First-principles data

[GGA-PBE] Hg2CuTi-type Ti2CoSi: modulus of rigidity (Hill average) = 57.77 GPa, modulus of elasticity (Hill average) = 154.2 GPa, c11 = 231.0 GPa, c12 = 117.4 GPa, c44 = 58.44 GPa, largest on-site spin moment = 1.304 μ_B
[GGA-PBEsol] ZnCdSe2 (P-4m2): modulus of rigidity (Hill average) = 20.49 GPa, modulus of elasticity (Hill average) = 54.99 GPa, highest Gamma-point phonon wavenumber of the calculated cell = 201.1 cm^-1, excess enthalpy over a mechanical mixture of F-43m ZnSe and F-43m CdSe = 13.14 meV atom⁻¹, VRH Poisson's ratio = 0.342, aggregate compressional wave velocity VP = 3.928 km/s
[PET-MAD-S 1.6 (machine-learned potential)] InScAl2N4 (R-3m): modulus of rigidity (Hill average) = 151.7 GPa, modulus of elasticity (Hill average) = 372.1 GPa, c11 = 450.5 GPa, c12 = 133.6 GPa, c13 = 89.50 GPa, c33 = 511.0 GPa
[PET-OMAD-S (machine-learned potential)] sulvanite Cu3NbSe4 (P-43m): modulus of rigidity (Hill average) = 22.09 GPa, modulus of elasticity (Hill average) = 55.29 GPa, c11 = 77.43 GPa, c12 = 16.88 GPa, c44 = 17.85 GPa, VRH Poisson's ratio = 0.251